monoclinic Cs₃SmP₂S₈(001) surface (P2₁/c, #14), terminated by Cs over S by r2SCAN+rVV10 (remark: 4f levels left out) => offset of occupied surface levels above the VB edge 0.10 eV, average surface stress (fxx + fyy)/2 (positive in tension) 0.1 N/m
triclinic C₂H₁₀Ga₂Ge₄N₂O₁₂(-111) surface (P-1, #2), terminated by Ga over O by r2SCAN+rVV10 => offset of occupied surface levels above the VB edge 0.77 eV, average surface stress (fxx + fyy)/2 (positive in tension) -0.4 N/m